Calculated properties

PbBrCl (lead bromochloride) in Pnma, no. 62, holes by r2SCAN+SOC => Seebeck coefficient α for a doping density of 1e+18/cm³ at 600 K 753 μV/K, Seebeck coefficient α for a doping density of 1e+19/cm³ at 600 K 555 μV/K, Seebeck coefficient α for a doping density of 1e+20/cm³ at 600 K 358 μV/K, Seebeck coefficient α for a doping density of 1e+21/cm³ at 600 K 169 μV/K
Cd2Sn2Sb3As in C2, no. 5, electrons by r2SCAN+SOC (remark: The undoped crystal's own electrons and holes change the coefficient by 10 μV/K or more up to 10¹⁸ per cm³ at 300 K, up to 10¹⁸ at 600 K and up to 10¹⁹ at 900 K, and the second set's often at heavier doping and lower temperature too. Those values hang on the gap, and on giving electrons and holes the same relaxation time. r2SCAN usually makes a gap too narrow. HSE06 gives these bands a gap of 0.04 eV) => Seebeck coefficient α for a doping density of 1e+18/cm³ at 900 K -98 μV/K, Seebeck coefficient α for a doping density of 1e+19/cm³ at 900 K -150 μV/K, Seebeck coefficient α for a doping density of 1e+20/cm³ at 900 K -159 μV/K
CsBO2 (cesium metaborate) in R-3c, no. 167, electrons by HSE06+SOC => Seebeck coefficient α for a doping density of 1e+18/cm³ at 900 K -552 μV/K, Seebeck coefficient α for a doping density of 1e+19/cm³ at 900 K -355 μV/K, Seebeck coefficient α for a doping density of 1e+20/cm³ at 900 K -171 μV/K
wurtzite ZnO in P63mc by r2SCAN+rVV10 => binding energy per atom relative to free atoms 3.93 eV atom⁻¹ [experiment: cohesive energy = 3.78 eV per atom]
AgBSe2 in I-42d, no. 122, boron-site vacancy, Δμ at the growth limit of lowest defect ΔHf by r2SCAN with HSE06 band edges => energy of defect formation with the Fermi level at the gap centre -0.51 eV
Fe3RhO in Pm-3m by r2SCAN meta-GGA => D_calc 8.14 g/cm^3
SrMoO4 (strontium molybdate) in I4_1/amd, no. 141 by HSE06 hybrid DFT => computed E_gap 5.55 eV
Y2Pd4Al5 in Fmmm, no. 69 by r2SCAN meta-GGA => 44 component of the elastic stiffness tensor in Voigt notation 49.1 GPa, 55 component of the elastic stiffness tensor in Voigt notation 73.2 GPa, 66 component of the elastic stiffness tensor in Voigt notation 64.2 GPa
K2TaNbO6 in Amm2, no. 38 by r2SCAN meta-GGA => E_f -2.85 eV atom⁻¹
Rb2SeOF4 in Cmcm, no. 63 by r2SCAN meta-GGA => energy separation ΔE to the next valence band 0.00 eV
SbAsSe3 in Pnma, no. 62 by r2SCAN meta-GGA => compression modulus 22 GPa
(010)-oriented BaCuSbSe3 surface in P2_1/m, no. 11, slab thickness = 8.2 Å by HISS => CBM depth below vacuum 2.85 eV
Cu3SbS4 in P-43m, no. 215, +1.2% [111] uniaxial strain by optB88-vdW => density of states within about 0.2 eV of the Fermi energy 0.402 states/eV per atom, strain energy 0.643 meV per atom, uniaxial stress (+ tensile, − compressive) 0.826 GPa
NaTlAg2Te2 in P-3m1, no. 164 by r2SCAN+rVV10 => hole effective mass in the ab plane 0.34 m_e, effective mass of holes in the c direction 8.9 m_e
MgPd2PtO6 in Cmmm, no. 65, magnesium self-interstitial, in equilibrium with the host's decomposition products by r2SCAN with HSE06 band edges (remark: further charges may be stable) => defect formation energy at the valence band maximum (q = +2) 3.61 eV, defect formation energy at the valence band maximum (q = +1) 4.00 eV, defect formation energy at the valence band maximum (q = 0) 4.47 eV
ZrO2 (zirconium dioxide) in P4_2/nmc, no. 137 by G0W0 with spin-orbit coupling => computed E_gap 6.06 eV [experiment: band gap = 5.78 eV (tetragonal, direct)]
MnNi9Ge2 in P4/mmm, no. 123 by r2SCAN meta-GGA => magnetic moment per atom 0.58 μB per atom
LiFeTi2O6 in R3, no. 146 by AM05 (remark: not the ground state) => maximum atom-resolved spin moment 3.925 μB
TeO2 in C2/c, Sb on Te's site by HSE06 hybrid DFT (remark: further charges may be stable) => trap level Et − Ev (+1/-1) 0.97 eV, trap depth Ec − Et (+1/-1) 2.80 eV
AgSO3F (silver fluorosulfate) in P2_1, no. 4, electrons by HSE06+SOC => maximum power factor per unit relaxation time (PF/τ) at 900 K 16 ×10¹⁰ W/(m K² s)
HfSn3Se8 in P-3m1, no. 164 by r2SCAN+D3(BJ) => volume 26.1 Å3/atom
Sr2RhIrSn4 in Amm2, no. 38 by r2SCAN meta-GGA => shortest Rh–Sn bond length 2.73 angstrom, shortest Ir–Sn bond length 2.75 angstrom, shortest Sr–Ir bond length 3.20 angstrom, shortest Sr–Rh bond length 3.20 angstrom
Rb2CaCl2I2 in I4/mmm by MACE-MPA-0 (machine-learned potential) => volume 39.5 Å3/atom
BaAgPuTe3 in Cmcm, no. 63 by r2SCAN+rVV10 => Pu-site μ_spin magnitude (incl. SOC) 4.80 μB, net spin moment μS from a spin-orbit calculation 4.87 μB per formula unit